Computed values

formula; space group; system; theory; remark; result
alpha-AlF₃; -; Hᵢ defect, at the allowed chemical potentials that minimize its formation energy; r2SCAN with HSE06 band edges; -; "E_f(q = +1, EF = E_VBM) -3.18 eV; E_f(q = 0, EF = E_VBM) 3.45 eV; E_f(q = -1, EF = E_VBM) 11.48 eV"
tetragonal Os₂NpSi₂; I4/mmm; -; r2SCAN; -; "real part of the dielectric function at 633 nm 3.8; ε2 at 633 nm 14"
TlAg6O8(NO3); Fmm2; -; r2SCAN; -; "unscreened Drude plasma frequency ħω_p 1.79 eV; lowest bare plasma energy over all polarisations 1.71 eV; lowest plasmon energy ħω_pl 1.19 eV; width of the transparency window above the plasmon 0.00 eV; absorptance averaged over the solar spectrum in the opaque limit 67 %; T_vis of a 10 nm film 43 %"
C10H18MnN2O8; P21/c; -; r2SCAN+rVV10; -; "average N vibrational frequency ωav 777 1/cm; average H vibrational frequency ωav 1664 1/cm; average Mn vibrational frequency ωav 181 1/cm; average C vibrational frequency ωav 840 1/cm; average O vibrational frequency ωav 452 1/cm"
SrAgZnGa; R3m; on the lattice of SrPdZnGa; r2SCAN; -; "phonon contribution to the basal-plane electrical resistivity at 300 K 19.48 uOhm cm; phonon-induced electrical resistivity in the c direction at 300 K 88.62 uOhm cm; electron-phonon coupling strength λ 0.590; mean free path le of conduction electrons at 300 K 5.903 nm"
CuAl0.25B0.75Se2; I-42d; random alloy; HSE06; -; energy of the lowest conduction band near the k-point (0.23, 0, 1) above the valence-band top 2.69 eV
inverse Heusler CoFe₂Ge; -; -; r2SCAN; -; "σ_abs/V for a small spherical nanoparticle in water at λ = 400–700 nm 15 μm²/μm³; σ_abs/V for a small spherical nanoparticle in water at λ = 700–1350 nm 5.8 μm²/μm³"
rhombohedral CaRbCl₃; R3̄c; -; HSE06; -; "theoretical minimum direct band gap 6.72 eV; theoretical Eg^SOC 6.70 eV"
monoclinic InCaF₅; C2/c; Mg_In defect, at the allowed chemical potentials that minimize its formation energy; r2SCAN with HSE06 band edges; further charges may be stable; midgap formation energy -0.03 eV
orthorhombic IrBaP; Cmce; -; r2SCAN; -; "σ_abs/V for a small spherical nanoparticle in water at λ = 400–700 nm 13 μm²/μm³; σ_abs/V for a small spherical nanoparticle in water at λ = 700–1350 nm 4.0 μm²/μm³"
NaIn2PaBr8; P2/m; -; r2SCAN+rVV10; -; theoretical band-gap energy 0.47 eV
trigonal MnS₂O₆F₂; P3̄; -; r2SCAN+U+rVV10; -; avg. spin mag. moment per Mn (own + induced) 5 Bohr magnetons
iseite (Mo₃Mn₂O₈); -; -; r2SCAN+U and HSE06; -; "elastic modulus c11 321 GPa; elastic modulus c12 134 GPa; elastic modulus c13 113 GPa; elastic modulus c33 228 GPa; elastic modulus c44 39.4 GPa"
rhombohedral Ba₇NbB₆O₁₈; R3̄; evaluated at temperature T = 300 K; r2SCAN; -; "a-axis lattice thermal conductivity of a single 100 nm grain 0.89 W m-1 K-1; b-axis κph within one 100 nm crystallite 0.89 W m-1 K-1; κL ∥ c (within one 100 nm grain) 1.0 W m-1 K-1"
BaNi2P4; Fddd; -; r2SCAN; -; "unscreened Drude plasma frequency ħω_p 2.66 eV; lowest bare plasma energy over all polarisations 2.33 eV; lowest plasmon energy ħω_pl 16.84 eV; absorptance averaged over the solar spectrum in the opaque limit 54 %; T_vis of a 10 nm film 31 %; hyperbolic bandwidth 0.00 eV"
PtCuAuIn; I-4m2; -; r2SCAN; -; "reflectance at a wavelength of 450 nm 51 %; reflectance at a wavelength of 550 nm 49 %; reflectance at a wavelength of 633 nm 59 %; reflectance at a wavelength of 650 nm 62 %"
rhombohedral GaAlAg₂O₄; R3̄m; 2/2 superlattice; r2SCAN; -; atomic volume 11.5 Å3/atom
Zr3Zn3C; Fd-3m; -; r2SCAN; -; "Im ε_inter at ħω = 3 eV 12; Im ε_inter at ħω = 5 eV 10"
KBi2CuS4; Cmc21; Tb on Bi's site, site 4a at 0 0.35 0.21; r2SCAN with HSE06 band edges; 4f levels left out; "donor level (0/+1) above Ev 0.09 eV; donor ionization energy (0/+1) 1.41 eV"
cubic PdScLiGe; F4̄3m; -; r2SCAN; -; "rms vibrational amplitude of lithium along a single axis at T = 0 K 0.086 Å; rms vibrational amplitude of scandium along a single axis at T = 0 K 0.045 Å; rms vibrational amplitude of palladium along a single axis at T = 0 K 0.039 Å; rms vibrational amplitude of germanium along a single axis at T = 0 K 0.040 Å"
HgZn2Te3; Cc; -; r2SCAN's bands fitted to HSE06's (with spin-orbit coupling); -; Eg of the adopted band structure in HSE06 with spin-orbit interaction 1.06 eV
C14 TiZn2; P63/mmc; (11-20) surface; r2SCAN; -; specific surface energy 1.78 J m⁻²
monoclinic AmMoP₂O₈; C2/m; -; r2SCAN+U; -; energy offset ΔE to the next same-spin valence band 0.14 eV
Re7B3; P63mc; -; r2SCAN; -; "unscreened Drude plasma frequency ħω_p 3.16 eV; lowest bare plasma energy over all polarisations 3.09 eV; absorptance averaged over the solar spectrum in the opaque limit 38 %; T_vis of a 10 nm film 16 %; hyperbolic bandwidth 0.00 eV; mean interband ε″ (800–2500 nm) 61"
LaGa0.5Lu0.5O3/AgNbO3 on GdScO3(001); -; -; a dielectric-dependent hybrid with spin–orbit coupling; this method failed a lab check: barrier for electrons; conduction band step from LaGa₀.₅Lu₀.₅O₃ to AgNbO₃ -3.857 eV
rhombohedral LaRb₂CsCl₆; R3; -; r2SCAN+rVV10; -; splitting of the top two valence bands 0.00 eV
rhombohedral AuLiI₂; R3̄m; -; r2SCAN shifted to the HSE06 gap with spin–orbit coupling; -; "static refractive index n(0) 2.09; ε∞ 4.36; real part of the complex refractive index at 589 nm 2.17; long-wavelength birefringence 0.452; double refraction for 589 nm light 0.520; V-number 18"
monoclinic SnCdPAs; Cc; -; PBEsol; -; bulk modulus K 59 GPa
Ba3Cu2Zn; P4/mmm; -; r2SCAN; -; atomic volume 31.4 Å3/atom
cubic Sn₄Cu₃O₁₂; Im3̄; -; r2SCAN; -; "Curie temperature (Tc) 18 K; magnetic ordering temperature in the mean-field approximation 23 K; Curie-Weiss temperature θCW 23 K; spin-wave bandwidth 56 meV"
Fe3Pd13; Amm2; -; r2SCAN; -; ΔEf -0.13 eV atom⁻¹
tetragonal Al₂Nb₂Ta; P4/mbm; -; r2SCAN; -; "density of states at the Fermi level with spin-orbit coupling 0.34 per eV per atom; atomization energy per atom with SOC 5.83 eV atom⁻¹"